* AsCu₃Se₄ in I4̄2m, no. 121, dilute solid solution of germanium: r2SCAN (remark: it replaces As) solution energy at the solubility limit -0.08 eV, ΔV on adding the solute -3.7 Å³ per solute atom
* Ag₂Al₇Y₃ in R3̄m, no. 166, dilute solid solution of copper: r2SCAN (remark: it replaces Ag) solution energy at the solubility limit 0.13 eV, ΔV on adding the solute -6.1 Å³ per solute atom